Calculated properties

At the r²SCAN level, BaGe(BO3)2 in R-3 shows a shear modulus of 53.1 GPa, a Young's modulus of 139 GPa, a Poisson ratio of 0.31, a density of 4.63 g/cm³, a hydrostatic bulk modulus of 111 GPa and a universal anisotropy index of 2.9. According to r²SCAN, Ba3MgSb2O9 in P63/mmc has a shear modulus of 58 GPa and a Young's modulus of 147 GPa. At the r²SCAN level, C₂H₇B₇P₂ICl in P2₁/c shows a shear modulus of 3 GPa and a Young's modulus of 7 GPa. At the r2SCAN+rVV10 level, BaIn2P2 in P63/mmc shows a shear modulus of 35.0 GPa, a Young's modulus of 86.7 GPa, a Poisson ratio of 0.24, a density of 5.14 g/cm³, a hydrostatic bulk modulus of 55.5 GPa and a universal anisotropy index of 0.00. At the r2SCAN+rVV10 level, SiS2 in P21/c shows a shear modulus of 11 GPa and a Young's modulus of 28 GPa. According to r2SCAN+rVV10, Cs2SrThSe4 in P2/m has a shear modulus of 19.3 GPa, a Young's modulus of 48.6 GPa, a Poisson ratio of 0.26, a density of 5.27 g/cm³, a hydrostatic bulk modulus of 34.0 GPa and a universal anisotropy index of 0.69. At the r²SCAN level, Sr2Pb3 in P4/mbm shows a shear modulus of 15.4 GPa, a Young's modulus of 40.2 GPa, a Poisson ratio of 0.31, a density of 7.58 g/cm³, a hydrostatic bulk modulus of 34.5 GPa and a universal anisotropy index of 1.4. At the r2SCAN+U level, CrLaSbO₆ in Cc shows a shear modulus of 55.5 GPa, a Young's modulus of 148 GPa, a Poisson ratio of 0.33, a density of 5.65 g/cm³, a hydrostatic bulk modulus of 139 GPa and a universal anisotropy index of 1.1.